Crystal & Symmetry & System & Method & Remark & Result \\
\hline
InGaZnO4 & P2/m & defect pair of substitutional Al on the Zn site and substitutional Li on the Zn site, ordered alloy & hybrid DFT (HSE06) & - & net spin moment (charge +1) 1 μB; net spin moment (charge 0) 0 μB \\
2H-WS2 & P63/mmc & Ta on W's site next to interstitial H & hybrid DFT (HSE06) & - & net spin moment (charge 0) 0 μB \\
CdTe & - & defect pair of substitutional Ag on the Cd site and a vacancy on the Cd sublattice & hybrid DFT (HSE06) & Ag_Cd–v_Cd can rearrange into a lower defect & net spin moment (charge 0) 1 μB; net spin moment (charge -1) 0 μB; net spin moment (charge -2) 1 μB \\
quartz (SiO2) & P3221 & substitutional Mg on the Si site & hybrid DFT (HSE06) & the host may rearrange around Mg_Si(+1); a lower state of Mg_Si(+1) may be missing & net spin moment (charge +1) 1 μB \\
zinc-blende ZnSe & F-43m & Cl on Se's site next to interstitial H & hybrid DFT (HSE06) & Cl_Se–H_i(+2) is lower with its parts further apart & net spin moment (charge +2) 0 μB \\
ferroelectric orthorhombic HfO2 & - & defect pair of substitutional Al on the Hf site and substitutional Ta on the Hf site & hybrid DFT (HSE06) & some electrons of Al_Hf–Ta_Hf(-8) may be the host's own; Al_Hf–Ta_Hf(-8) may not be converged & net spin moment (charge -8) 0 μB \\
diamond cubic Si & Fd-3m & interstitial vanadium (V, which isn't a vacancy) & hybrid DFT (HSE06) & another spin is within 0.1 eV & net spin moment (charge 0) 5 μB \\